Computed values

We ran HSE06 hybrid DFT on Ag₅SnP₂Se₈ (P1) (middle pair) and found that its computed maximum bandgap in the neighbourhood of the Fermi energy is 1.393 eV and its computed HOMO-LUMO gap is 1.393 eV.
We ran HSE06 hybrid DFT on an In-on-Hg substitution (In_Hg) in AgHg₂AlTe₄ (I4̄2m) (x_In = 25%) and found that its computed maximum bandgap in the neighbourhood of the Fermi energy is 0.656 eV and its computed HOMO-LUMO gap is 0.000 eV.
When an In-on-Ca substitution (In_Ca) (site 2 of 2) in Ca₂ZrSnN₄ (P2/m) (1/8 substitution) is calculated with DFT-LDA, the computed maximum bandgap in the neighbourhood of the Fermi energy is 0.987 eV and the computed HOMO-LUMO gap is 0.000 eV.
When ordered NaBr₀.₂₅I₀.₇₅ (Pm3̄m) is calculated with MGGAC, the computed maximum bandgap in the neighbourhood of the Fermi energy is 5.589 eV and the computed HOMO-LUMO gap is 5.589 eV.